DFT results

crystal & space group & method & result & experimental value \\
\hline
antiperovskite Mn3InN & Pm-3m & r2SCAN+SOC & magnetocrystalline anisotropy constant -0.41 MJ/m³; MAE -0.059 meV per magnetic atom; spin magnetisation 0.59 T & saturation moment per atom = 0.618 μB (perovskite, ferromagnetic, per Mn atom) \\
PtVGe & No. 11 & r2SCAN+SOC & magnetocrystalline anisotropy constant 0.48 MJ/m³; MAE 0.13 meV per magnetic atom & - \\
Sn₂MnS₄ & No. 65 & r2SCAN+SOC & magnetocrystalline anisotropy constant 0.21 MJ/m³; MAE 0.21 meV per magnetic atom & - \\
Rh2IrPt6 & P-1 & r2SCAN+SOC & magnetocrystalline anisotropy constant 0.45 MJ/m³; MAE 0.13 meV per magnetic atom; spin magnetisation 0.38 T & - \\
Co3Rh5 & Cmmm & r2SCAN+SOC & magnetocrystalline anisotropy constant 0.85 MJ/m³; MAE 0.18 meV per magnetic atom; κ (magnetic hardness) 0.95; BH_max limit 237 kJ/m³; spin magnetisation 1.09 T & - \\
SnV₅ & No. 65 & r2SCAN+SOC & magnetocrystalline anisotropy constant 0.055 MJ/m³; MAE 0.010 meV per magnetic atom & - \\
Pt₂MnMg & No. 123 & r2SCAN+SOC & magnetocrystalline anisotropy constant -3.18 MJ/m³; MAE -1.2 meV per magnetic atom & - \\
Ni₈Fe₂B & No. 71 & r2SCAN+SOC & magnetocrystalline anisotropy constant 0.55 MJ/m³; MAE 0.040 meV per magnetic atom; anisotropy field 1.4 T; κ (magnetic hardness) 0.82; BH_max limit 203 kJ/m³; spin magnetisation 1.01 T & - \\
InBa₂F₈ & No. 12 & r2SCAN+SOC & magnetocrystalline anisotropy constant 0.029 MJ/m³; MAE 0.015 meV per magnetic atom; spin magnetisation 0.07 T & - \\
CuV₂Sb₃ & No. 115 & r2SCAN+SOC & magnetocrystalline anisotropy constant -1.67 MJ/m³; MAE -0.58 meV per magnetic atom; spin magnetisation 0.22 T & - \\
Fe₁₃Ge₃ & No. 38 & r2SCAN+SOC & magnetocrystalline anisotropy constant 0.21 MJ/m³; MAE 0.020 meV per magnetic atom; anisotropy field 0.27 T; κ (magnetic hardness) 0.26; BH_max limit 371 kJ/m³; spin magnetisation 2.01 T & - \\
MnMg₃Se₄ & No. 215 & r2SCAN+SOC & magnetocrystalline anisotropy constant 0.020 MJ/m³; MAE 0.026 meV per magnetic atom & - \\
MoCrLaO₆ & No. 163 & r2SCAN+SOC & magnetocrystalline anisotropy constant 0.075 MJ/m³; MAE 0.056 meV per magnetic atom; anisotropy field 0.64 T; κ (magnetic hardness) 1.04; BH_max limit 17 kJ/m³; spin magnetisation 0.30 T & - \\
Cu₂Ni₉Fe & No. 123 & r2SCAN+SOC & magnetocrystalline anisotropy constant -0.34 MJ/m³; spin magnetisation 0.77 T & - \\
VRhPd2 & Pmmn & r2SCAN+SOC & magnetocrystalline anisotropy constant 0.13 MJ/m³; MAE 0.045 meV per magnetic atom & - \\
Pt₃Pd₃Mn₂ & No. 47 & r2SCAN+SOC & magnetocrystalline anisotropy constant 0.55 MJ/m³ & - \\
RhMnLi₄O₆ & No. 5 & r2SCAN+SOC & magnetocrystalline anisotropy constant 1.22 MJ/m³; MAE 0.39 meV per magnetic atom & - \\
Ac2TiVS6 & P21/c & r2SCAN+SOC & magnetocrystalline anisotropy constant 0.012 MJ/m³ & - \\
VCrLi₂O₄ & No. 12 & r2SCAN+SOC & magnetocrystalline anisotropy constant 0.16 MJ/m³; MAE 0.036 meV per magnetic atom; spin magnetisation 0.16 T & - \\
Au₇Mn & No. 139 & r2SCAN+SOC & magnetocrystalline anisotropy constant -0.58 MJ/m³; MAE -0.50 meV per magnetic atom; spin magnetisation 0.39 T & - \\
RhCo₂Nb & No. 123 & r2SCAN+SOC & magnetocrystalline anisotropy constant 0.57 MJ/m³; MAE 0.092 meV per magnetic atom; anisotropy field 3.6 T; κ (magnetic hardness) 2.10; BH_max limit 32 kJ/m³; spin magnetisation 0.40 T & - \\
AlCoFeTa & No. 216 & r2SCAN+SOC & magnetocrystalline anisotropy constant -2.20 MJ/m³; MAE -0.36 meV per magnetic atom & - \\
PtPdNi₃ & No. 12 & r2SCAN+SOC & magnetocrystalline anisotropy constant 0.98 MJ/m³; MAE 0.13 meV per magnetic atom; anisotropy field 4.3 T; κ (magnetic hardness) 1.95; BH_max limit 64 kJ/m³; spin magnetisation 0.57 T & - \\
Al₂Rh₂CoFeTi₂ & No. 115 & r2SCAN+SOC & magnetocrystalline anisotropy constant 0.16 MJ/m³; MAE 0.10 meV per magnetic atom & - \\